| Formula | Symmetry | System | Functional | Remark | E_f [eV atom⁻¹] |
|---|---|---|---|---|---|
| Al2C3Zr5 | R-3m | - | r²SCAN | - | -0.81 |
| Pb0.733Y0.267Te | Fm-3m | random alloy | r2SCAN+rVV10 | The cell didn't keep the structure that is given, since its atoms moved up to 1.7 Å from their sites, so its values are those of a distorted form | -0.78 |
| CaRhGa | Pnma | - | r²SCAN | - | -0.73 |
| Pt3In | P63/mmc | - | MS-PBEl | doubtful: it includes the strain energy of another functional's geometry | -0.31 |
| HfNiSi3 | Cmmm | - | HSE | - | -0.58 |
| BeSe4Zn3 | I-42m | - | GGA-PBEsol | - | -0.69 |
| Pd5Sn | C2/m | - | r²SCAN | - | -0.35 |
| Al8Co2Fe3 | I-43m | - | r²SCAN | - | -0.23 |
| Cu2NiZn5 | I4/mmm | - | r²SCAN | - | -0.13 |
| BiGaO9Se3 | P2_12_12_1 | - | r²SCAN | - | -1.16 |
| AgBaO2 | P4/mmm | - | r²SCAN | - | -1.62 |
| H2Li3Pd | P4/mmm | - | r²SCAN | - | -0.33 |
| Al3Pt4Sc | R-3m | - | r²SCAN | - | -1.12 |
| Li4CrV3O8 | R-3m | - | r2SCAN+U | - | -2.46 |
| Al3Hf2Zn | R-3m | - | r²SCAN | - | -0.50 |
| Ba3Bi2Sn9 | Immm | - | r²SCAN | - | -0.34 |